compound; space group; case; method; result
Zn3Se2Te; P3m1; -; PBEsol+U+D4; lowest Γ-point phonon frequency excluding acoustic modes (imaginary reported as negative) 40.00 1/cm
Al4NP2As; Pmm2; +1% uniaxial strain along [001]; r2SCAN meta-GGA; lowest Γ-point phonon frequency excluding acoustic modes (imaginary reported as negative) 103.9 1/cm
Pb4PdCs3; Pmmn; -; r2SCAN meta-GGA; "EFG tensor eigenvalue V_zz for Pd -3.55 ×10²¹ V/m²; asymmetry parameter η of the Pd EFG tensor 0.52; abs(C_Q) for Pd 56.7 MHz; position of the highest-frequency peak in the palladium NQR spectrum 16.2 MHz"
MgZnTe2; Pmn21; -; HSE06 hybrid DFT; "calculated E_g^dir 2.69 eV; calculated electronic band gap E_g with SOC included 2.40 eV; calculated direct band gap with SOC 2.40 eV"
AuLaCd2Te4; P2/m; -; PET-OMat-S (machine-learned potential); volume 30 Å^3/atom
ordered Mg0.75Zn0.25Pt3; P4/mmm; -; r2SCAN meta-GGA; ΔH_f -0.6 eV atom⁻¹
OsVLiGe; F-43m; -; HSE06 hybrid DFT; "calculated E_g^dir 1.51 eV; calculated electronic band gap E_g with SOC included 0.64 eV; calculated direct band gap with SOC 1.24 eV"
CuIn2AsSe2; I-4m2; -; r2SCAN+rVV10; "minimum Cu–Se interatomic distance 2.42 Å; minimum In–As interatomic distance 2.61 Å"